Computed values

CeBe13 [No. 226]
functional: DFT-r2SCAN
unscreened Drude plasma frequency ħω_p: 3.41 eV
lowest bulk plasmon energy: 16.67 eV
solar absorptance of an opaque sample: 45 %
luminous transmittance T_lum for a 10 nm thin film: 28 %
average interband ε₂ between 800 and 2500 nm: 26

CoPt5Cu4 [No. 123]
functional: DFT-r2SCAN
unscreened Drude plasma frequency ħω_p: 6.31 eV
minimum unscreened plasma energy over polarizations: 4.98 eV
Q_LSP (−ε′/ε″) at 633 nm: 0.70
solar absorptance of an opaque sample: 29 %
luminous transmittance T_lum for a 10 nm thin film: 25 %
bandwidth of hyperbolic dispersion: 0.00 eV

Y2MoC2 [No. 136]
functional: DFT-r2SCAN
unscreened Drude plasma frequency ħω_p: 2.11 eV
minimum unscreened plasma energy over polarizations: 1.90 eV
lowest bulk plasmon energy: 16.48 eV
solar absorptance of an opaque sample: 53 %
luminous transmittance T_lum for a 10 nm thin film: 36 %
bandwidth of hyperbolic dispersion: 0.00 eV

Sc6P2S3 [C2/m]
functional: DFT-r2SCAN
unscreened Drude plasma frequency ħω_p: 3.17 eV
minimum unscreened plasma energy over polarizations: 2.90 eV
lowest bulk plasmon energy: 18.43 eV
Q_LSP (−ε′/ε″) at 633 nm: 0.55
solar absorptance of an opaque sample: 48 %
luminous transmittance T_lum for a 10 nm thin film: 56 %

CaNi6P4 [No. 187]
functional: DFT-r2SCAN
unscreened Drude plasma frequency ħω_p: 3.54 eV
minimum unscreened plasma energy over polarizations: 3.32 eV
lowest bulk plasmon energy: 19.56 eV
Q_LSP (−ε′/ε″) at 633 nm: 0.04
solar absorptance of an opaque sample: 46 %
luminous transmittance T_lum for a 10 nm thin film: 36 %

SrNiZnGa [No. 160]
functional: DFT-r2SCAN
unscreened Drude plasma frequency ħω_p: 5.03 eV
minimum unscreened plasma energy over polarizations: 2.63 eV
lowest bulk plasmon energy: 11.71 eV
Q_LSP (−ε′/ε″) at 633 nm: 0.45
solar absorptance of an opaque sample: 40 %
luminous transmittance T_lum for a 10 nm thin film: 44 %

AuBiSb [No. 198]
functional: r²SCAN+rVV10
unscreened Drude plasma frequency ħω_p: 4.73 eV
lowest bulk plasmon energy: 11.43 eV
Q_LSP (−ε′/ε″) at 633 nm: 0.34
solar absorptance of an opaque sample: 34 %
luminous transmittance T_lum for a 10 nm thin film: 14 %
average interband ε₂ between 800 and 2500 nm: 43

InGa [No. 47]
functional: DFT-r2SCAN
unscreened Drude plasma frequency ħω_p: 11.09 eV
minimum unscreened plasma energy over polarizations: 10.81 eV
lowest bulk plasmon energy: 12.10 eV
Q_LSP (−ε′/ε″) at 633 nm: 2.4
solar absorptance of an opaque sample: 10 %
luminous transmittance T_lum for a 10 nm thin film: 11 %

BaLa3Ru [No. 12]
functional: DFT-r2SCAN
unscreened Drude plasma frequency ħω_p: 2.30 eV
minimum unscreened plasma energy over polarizations: 1.99 eV
lowest bulk plasmon energy: 9.20 eV
Q_LSP (−ε′/ε″) at 633 nm: 0.14
solar absorptance of an opaque sample: 43 %
luminous transmittance T_lum for a 10 nm thin film: 30 %

FeAgZn4 [No. 123]
functional: DFT-r2SCAN
unscreened Drude plasma frequency ħω_p: 7.32 eV
minimum unscreened plasma energy over polarizations: 6.96 eV
lowest bulk plasmon energy: 12.05 eV
Q_LSP (−ε′/ε″) at 633 nm: 0.45
solar absorptance of an opaque sample: 30 %
luminous transmittance T_lum for a 10 nm thin film: 21 %

HfNi9Ge2 [No. 123]
functional: DFT-r2SCAN
unscreened Drude plasma frequency ħω_p: 2.13 eV
minimum unscreened plasma energy over polarizations: 2.06 eV
lowest bulk plasmon energy: 17.81 eV
Q_LSP (−ε′/ε″) at 633 nm: 0.42
solar absorptance of an opaque sample: 38 %
luminous transmittance T_lum for a 10 nm thin film: 21 %

Cu2ZnAl [No. 123]
functional: DFT-r2SCAN
unscreened Drude plasma frequency ħω_p: 8.04 eV
lowest bulk plasmon energy: 15.45 eV
solar absorptance of an opaque sample: 30 %
luminous transmittance T_lum for a 10 nm thin film: 16 %
bandwidth of hyperbolic dispersion: 0.00 eV
average interband ε₂ between 800 and 2500 nm: 17

NiAl6Ge2 [P-62m]
functional: DFT-r2SCAN
unscreened Drude plasma frequency ħω_p: 5.69 eV
minimum unscreened plasma energy over polarizations: 4.97 eV
lowest bulk plasmon energy: 16.87 eV
solar absorptance of an opaque sample: 32 %
luminous transmittance T_lum for a 10 nm thin film: 9 %
bandwidth of hyperbolic dispersion: 0.00 eV

Ti4CrIn3 [No. 123]
functional: DFT-r2SCAN
unscreened Drude plasma frequency ħω_p: 3.12 eV
minimum unscreened plasma energy over polarizations: 1.72 eV
lowest bulk plasmon energy: 14.05 eV
solar absorptance of an opaque sample: 47 %
luminous transmittance T_lum for a 10 nm thin film: 22 %
bandwidth of hyperbolic dispersion: 0.00 eV

NiMn2Se4 [No. 227]
functional: DFT-r2SCAN
unscreened Drude plasma frequency ħω_p: 2.63 eV
lowest bulk plasmon energy: 18.98 eV
solar absorptance of an opaque sample: 55 %
luminous transmittance T_lum for a 10 nm thin film: 41 %
average interband ε₂ between 800 and 2500 nm: 20

Ca2Rh3Si5 [C2/c]
functional: DFT-r2SCAN
unscreened Drude plasma frequency ħω_p: 2.10 eV
minimum unscreened plasma energy over polarizations: 1.84 eV
lowest bulk plasmon energy: 17.71 eV
solar absorptance of an opaque sample: 47 %
luminous transmittance T_lum for a 10 nm thin film: 32 %
bandwidth of hyperbolic dispersion: 0.00 eV